Computed values

r2SCAN meta-GGA run on CuZn4Al (Fmmm, orthorhombic) finished: computed electronic band gap = 0.00 eV
HSE06 hybrid DFT run on HfVO4 (C2/m, monoclinic) finished: computed electronic band gap = 3.16 eV
HSE12s run on InAl2NAsP (Pm, monoclinic), m/n superlattice, m = 1, n = 1 finished: computed electronic band gap = 0.33 eV
HSE06 hybrid DFT run on BaAl2Ga2O7 (P63/m, hexagonal), pressure: 1.5 GPa finished: computed electronic band gap = 5.86 eV
HSE06 hybrid DFT run on RbBaPaO4 (I4mm, tetragonal) finished: computed electronic band gap = 5.21 eV
HSE06 hybrid DFT run on KCuPO4 (Cmce, orthorhombic) finished: computed electronic band gap = 3.97 eV
HSE06 hybrid DFT run on Sc6AsO12 (R-3) finished: computed electronic band gap = 0.00 eV
GGA-PBEsol run on AgNiS2(11-20) surface (P63/mmc, hexagonal), 5.0 Å thick film finished: computed electronic band gap = 0.00 eV
HSE06+D3(BJ) run on HfSn4S8Se2 (C2/m, monoclinic) finished: computed electronic band gap = 1.25 eV
r2SCAN meta-GGA run on Fe5Co6Rh (Cmmm) finished: computed electronic band gap = 0.00 eV
mTASK run on SrCaO2 (R-3m), -3% biaxial strain in the (11-20) plane finished: computed electronic band gap = 5.33 eV
HSE06 hybrid DFT run on ZrRhSb (F-43m) finished: computed electronic band gap = 1.54 eV
HSEsol run on CoIr2In3 (P-3m1, trigonal), lattice parameters set to CoNi2In3 values finished: computed electronic band gap = 0.00 eV
HSE06 hybrid DFT run on WO3 (P4/nmm, tetragonal), +2.25% [100]/[001] shear strain finished: computed electronic band gap = 1.72 eV; vs expt.: unstrained WO3 (P21/c): band gap = 2.8 eV (approximate)
PBEsol+DMFT run on BaPdN (P42/mmc) finished: computed electronic band gap = 0.00 eV
GGA-PBEsol run on CaMnSe2O8 (C2/m, monoclinic), lattice parameters set to CaMnS2O8 values finished: computed electronic band gap = 0.88 eV